Simulation summary

Calculations on TiAg2Al5 (I4/mmm) with r2SCAN meta-GGA yield a C33 of 138.7 GPa, a C44 of 67.29 GPa, a ν_VRH of 0.251, a longitudinal acoustic velocity (polycrystalline average) of 6.110 km s⁻¹, a shear sound speed (polycrystalline) of 3.522 km s⁻¹ and a Debye temperature derived from elastic moduli of 462.1 K.
Calculations on tetragonal tungsten bronze Sr3Nb5O15 with PBEsol+DMFT at 600 K yield a magnetic-ion contribution to the states at the poorer edge of the DMFT gap (0 if there is no gap or a wide band sets it) of 0.00 %.